Calculated properties

DFT (LDA) run on cubic RbBaRhF₆ (F4̄3m) finished: unit-cell volume = 514.3 Å³, number of atoms in the cell = 36
DFT-PBEsol run on rhombohedral SnGe₃ (R3̄m) finished: unit-cell volume (hexagonal axes) = 617.5 Å³, number of formula units Z = 6
MACE-MPA-0 (machine-learned potential) run on tetragonal TaSbO₅ (I4mm) finished: unit-cell volume = 265.6 Å³, number of atoms in the cell = 14
DFT-r2SCAN run on SrFe2HfO6 (R32) finished: unit-cell volume (hexagonal axes) = 345.3 Å³, number of formula units Z = 3